DFT results

With r²SCAN, we obtain for LaY5Sc2O12 (P1) a cell volume of 290.3 Å³ and a number of formula units Z of 1.
With GGA-PBEsol, we obtain for orthorhombic Ta2NbSi6 (C222) a cell volume of 257.9 Å³ and a number of formula units Z of 2.
With r²SCAN, we obtain for Y4Ni2AlGe4 (C2/m) a unit cell volume of 424.8 Å³ and a number of formula units Z of 2.
With MACE-MPA-0 (machine-learned potential), we obtain for tetragonal Pb2TiMnO6 (P4/mmm) a unit cell volume (10 atoms) of 123.4 Å³.
Calculations on CaRhNiGa2 (I-4m2) with HSE yield a unit-cell volume (10 atoms) of 175.2 Å³ and a volume per atom of 17.52 Å³.
Calculations on orthorhombic RuTi3CN (Amm2) with vdW-DF yield a unit cell volume of 154.2 Å³ and a number of atoms in the cell of 12.
Calculations on Ti2NbCu6 (P6/mmm) with GGA-PBEsol yield a conventional cell volume (9 atoms) of 116.7 Å³ and a volume per atom of 12.96 Å³.
Calculations on orthorhombic Sr2AuN (Cmcm) with rev-vdW-DF2 yield a cell volume (Z = 4) of 371.7 Å³.
Calculations on tetragonal LiMgBN2 (I-4m2) with r²SCAN yield a cell volume (Z = 2) of 125.9 Å³.
Calculations on monoclinic Hf3Nb3C5 (Cm) with MACE-MPA-0 (machine-learned potential) yield a unit-cell volume (Z = 2) of 283.6 Å³ and a volume per atom of 12.89 Å³.
Calculations on NaBaBiWO6 (F-43m) with GGA-PBEsol yield a unit cell volume (Z = 4) of 602.8 Å³.
With vdW-DF2, we obtain for orthorhombic Fe2MnPd3Ni2 (Amm2) (remark: not the ground state) a unit cell volume (Z = 2) of 235.7 Å³.